First-principles data

Compound	Symmetry	Functional	Result
Ag3Pt	Pm-3m	DFT-r2SCAN	density 12.92 g/cm³; mean distance to the nearest neighbour 2.867 Å; lattice constant a 4.054 Å; mean distance from Ag to its 12 nearest neighbours 2.867 Å
Au4Ag3Mn	I4/mmm	DFT-r2SCAN	volume 17.1 Å³ per atom
Hf2Te(001) [C2/m] on a ZrRu(100) [Pm-3m] substrate	-	r2SCAN+rVV10	work of separation 2.67 J/m²; shortest distance across 2.47 Å; contact potential -0.61 eV
Sc2Ga3AlN6	Cmmm	DFT-HSE06	formation energy -0.86 eV per atom